Simulation summary

Task: estimate the r2SCAN result for CoPd2Au (space group #123).
Answer: net moment 0.7 μB per atom

Task: estimate the r2SCAN result for Ca2SCl2 (space group #164).
Answer: net moment 0.0 μB per atom